First-principles data

Calculations on 1L-YOI/1L-phosphorene with r2SCAN+rVV10 with HSE06 band edges yield an electron barrier from the lower sheet into the upper of 1.40 eV.
With r2SCAN+rVV10 with HSE06 band edges, we obtain for LaOCl on WSe2 an electron barrier from the lower sheet into the upper of 1.34 eV.
Calculations on 1L-ZrSeS/1L-BiOI with r2SCAN+rVV10 with HSE06 band edges yield an electron barrier from the lower sheet into the upper of -0.107 eV.
With r2SCAN+rVV10 with HSE06 band edges, we obtain for Mg(OH)2 on PtSe2 an electron barrier from the lower sheet into the upper of 2.98 eV.
Calculations on WSi2N4 on In2Se3-tet with r2SCAN+rVV10 with HSE06 band edges yield an electron barrier from the lower sheet into the upper of 1.02 eV.
Calculations on ZrSSe on Mo0.25W0.75Te2 with r2SCAN+rVV10 with HSE06 band edges (remark: unreliable, as it has next to no gap) yield an electron barrier from the lower sheet into the upper of -1.19 eV.
Calculations on 1L-MoO3/1L-CdI2 with r2SCAN+rVV10 with HSE06 band edges (remark: unreliable, as it has next to no gap) yield an electron barrier from the lower sheet into the upper of -2.63 eV.
With r2SCAN+rVV10 with HSE06 band edges, we obtain for Mo0.75W0.25Te2 on WTeS an electron barrier from the lower sheet into the upper of 0.624 eV.
Calculations on 1L-TeO2/1L-HfS3 with r2SCAN+rVV10 with HSE06 band edges yield an electron barrier from the lower sheet into the upper of 1.688 eV.
With r2SCAN+rVV10 with HSE06 band edges, we obtain for PtTe2 on Mo0.5W0.5Se2 an electron barrier from the lower sheet into the upper of -0.224 eV.
With r2SCAN+rVV10 with HSE06 band edges, we obtain for 1L-HfNI/1L-MoSSe an electron barrier from the lower sheet into the upper of -0.227 eV.
With r2SCAN+rVV10 with HSE06 band edges, we obtain for 1L-GaSe/1L-InSe an electron barrier from the lower sheet into the upper of 0.726 eV.
Calculations on 1L-MoSSe/1L-WTe2 with r2SCAN+rVV10 with HSE06 band edges yield an electron barrier from the lower sheet into the upper of -0.0533 eV.
With r2SCAN+rVV10 with HSE06 band edges, we obtain for 1L-SnSe2/1L-WSe2 an electron barrier from the lower sheet into the upper of -1.494 eV.
Calculations on 1L-Mo0.5W0.5Te2/1L-In2Se3-tet with r2SCAN+rVV10 with HSE06 band edges yield an electron barrier from the lower sheet into the upper of 0.326 eV.